First-principles data

- Bi2NiInO6 (Pc): r²SCAN+U (remark: without LO-TO splitting) ω_max(Γ) 552 1/cm
- V3MoSi2 (Cmmm), on the lattice of Ti3MoSi2: PBEsol (remark: without LO-TO splitting) ω_max(Γ) 319 1/cm
- Ag2UF6 (P-62m): PBEsol (remark: without LO-TO splitting) ω_max(Γ) 451 1/cm
- magnesium boron nitride (P4/mmm), +1.5% biaxial strain in the (100) plane, other dimensions held: PET-MAD-S 1.6 (machine-learned potential) (remark: without LO-TO splitting) ω_max(Γ) 1728 1/cm
- strontium superoxide (C2/c): r2SCAN (remark: without LO-TO splitting) ω_max(Γ) 1233 1/cm
- Fr2LiBiBr6 (Fm-3m): r²SCAN+rVV10 (remark: without LO-TO splitting) ω_max(Γ) 202 1/cm
- PbB2HfO6 (R-3): HSE06 (remark: without LO-TO splitting) ω_max(Γ) 1268 1/cm
- LiCu3 (Pm-3m), +1.2% shear strain between [110] and [001]: HSE06 (remark: without LO-TO splitting) ω_max(Γ) 398 1/cm